When francium lithium europium chloride (Fr₂LiEuCl₆) (Fm3̄m) is calculated with r2SCAN+rVV10, the unit-cell volume is 1169 Å³ and the number of formula units Z is 4.
When Ag6Cu (R-3) is calculated with EAM (force field), the unit cell volume (hexagonal axes, 21 atoms) is 346.1 Å³.
We ran r2SCAN+rVV10 on barium aluminum selenide (BaAl₂Se₄) (P4/nbm) and found that its cell volume (Z = 2) is 398.6 Å³.
We ran PBEsol on magnesium zirconium phosphide (MgZrP₂) (R3̄m) and found that its unit-cell volume (hexagonal axes) is 222.1 Å³ and its number of formula units Z is 3.
We ran r²SCAN on intermetallic TiPd₆Bi (P4/mmm) and found that its cell volume V (Z = 1) is 128.0 Å³ and its volume per atom is 16.00 Å³.
When γ-molybdenum monocarbide is calculated with PBEsol, the cell volume V (2 atoms) is 20.31 Å³.
We ran HSE06+D3 on Sr-åkermanite (distrontium magnesium disilicate) and found that its unit-cell volume (24 atoms) is 323.0 Å³.
When copper lead telluride (Cu₂PbTe₃) (Imm2) is calculated with r2SCAN+SOC, the volume of the conventional unit cell is 357.1 Å³, the number of formula units Z is 2 and the volume per atom is 29.75 Å³.
We ran PBE on cobalt platinum nickel silicide (CoPtNi₂Si₄) (P2₁/m) and found that its cell volume V is 206.6 Å³ and its number of atoms in the cell is 16.
When NbSeO₄ (P2₁/c) is calculated with r2SCAN+rVV10, the conventional cell volume is 368.4 Å³ and the number of formula units Z is 4.
When intermetallic TaIr₇ (Fm3̄m) is calculated with r²SCAN, the unit-cell volume is 465.0 Å³ and the number of formula units Z is 4.
We ran PET-OMat-S (machine-learned potential) on InGa₃Al₂P₃Sb₂As (P1) and found that its conventional cell volume (12 atoms) is 300.3 Å³.
When intermetallic CaCo₄In₆ (I4̄2m) is calculated with r²SCAN, the volume of the conventional unit cell (22 atoms) is 437.0 Å³.
We ran LDA on ZrAuAl2 (P4/mmm) and found that its unit cell volume (4 atoms) is 67.11 Å³.
When tricobalt nitride (Co₃N) (P6₃22) is calculated with PET-OMat-S (machine-learned potential), the unit cell volume is 77.18 Å³ and the number of formula units Z is 2.
When HMgOF (Pmn2₁) is calculated with r2SCAN-L, the cell volume (8 atoms) is 68.99 Å³.
When Ba₂CdSeO₆ (Fm3̄m) is calculated with PBEsol, the cell volume V is 541.6 Å³, the number of atoms in the cell is 40 and the volume per atom is 13.54 Å³.
We ran PBEsol on cesium silver hafnium selenide (Cs₂Ag₂HfSe₄) (C222) and found that its cell volume (Z = 2) is 547.2 Å³.
We ran PBEsol on FeSeO4 (Cmcm) (remark: not the ground state) and found that its unit cell volume (Z = 4) is 260.4 Å³.
When Ga3NP2 (P3m1) is calculated with LDA, the cell volume is 100.8 Å³ and the number of formula units Z is 1.
When rutile germanium(IV) oxide (P4₂/mnm) is calculated with PBEsol, the volume of the unit cell (6 atoms) is 56.64 Å³ and the volume per atom is 9.440 Å³.
We ran r²SCAN on intermetallic Sc₃Ag₂Zn₂ (I4/mmm) and found that its unit cell volume (14 atoms) is 259.3 Å³.
When argentic oxide (AgO) (P6₃/mmc) is calculated with PBE, the unit cell volume (8 atoms) is 111.3 Å³.
When ScSeO (Cmce) is calculated with r²SCAN, the volume of the unit cell (Z = 8) is 371.8 Å³.
When Sn3GeS4Se4 (P3m1) is calculated with PBE+D3(BJ), the cell volume V is 278.6 Å³, the number of formula units Z is 1 and the volume per atom is 23.22 Å³.
When CsAsS₃ (Immm) is calculated with PET-MAD-S 1.6 (machine-learned potential), the cell volume V is 643.0 Å³, the number of formula units Z is 4 and the volume per atom is 32.15 Å³.
When TeSe3 (Fmmm) is calculated with PBEsol (remark: doubtful: it relaxed to a cell whose proportions differ from the given one's by over 8%), the unit cell volume is 765.5 Å³, the number of atoms in the cell is 32 and the volume per atom is 23.92 Å³.
We ran LDA on HfSnSiGeO8 (I-4m2) and found that its unit cell volume (Z = 2) is 260.8 Å³.
We ran r2SCAN+U on magnesium indium molybdenum fluoride (MgInMoF₆) (Imma) and found that its volume of the conventional unit cell (Z = 4) is 605.9 Å³ and its volume per atom is 16.83 Å³.
When Ta₂PSbS₂ (Cm) is calculated with PET-OMAD-S (machine-learned potential), the unit cell volume is 223.7 Å³ and the number of formula units Z is 2.
We ran r2SCAN+rVV10 on ZnIn2I4 (P21) and found that its unit cell volume is 533.8 Å³, its number of formula units Z is 2 and its volume per atom is 38.13 Å³.
When In2Ga3AsSb4 (R3m) is calculated with PET-OMat-S (machine-learned potential), the volume of the conventional unit cell (hexagonal axes) is 936.8 Å³ and the number of atoms in the cell is 30.